First-principles data

Crystal	Symmetry	System	Theory	Remark	Result
GaAl3N4	Pm	interstitial N	r2SCAN with HSE06 band edges	-	zero-phonon line energy E_ZPL for capture of an electron by the defect with charge 0 2.13 eV; E_rel (e⁻ capture at q = 0) 0.88 eV; average phonon energy for electron capture in charge state 0 94 meV; lower bound on the Huang–Rhys factor S for electron capture in charge state 0 9.4; classical activation energy for non-radiative electron capture by a centre of charge 0 0.44 eV; emission peak energy for radiative electron capture in charge state 0 1.24 eV
rutile GeO2	P42/mnm, no. 136	complex of a fluorine substitutional on oxygen and a nitrogen substitutional on oxygen (F_O–N_O)	PBE0	F_O–N_O(+4) may not be converged	transition level (+/4+) above E_v 0.54 eV
Nb3SeI6Cl	P3m1	-	r2SCAN+rVV10	-	E above hull 40 meV/atom; cohesive energy per atom 3.83 eV atom⁻¹; ρ 5.75 g cm⁻³; formation energy per atom including spin-orbit coupling -0.816 eV atom⁻¹
orthorhombic Y2Co2Cu	Immm, no. 71	-	r2SCAN	-	elastic shear modulus 36.5 GPa; Young's modulus E 96.7 GPa; transverse contraction ratio 0.32; ρ 6.62 g cm⁻³; bulk modulus 90.9 GPa; elastic anisotropy index Aᵁ 0.57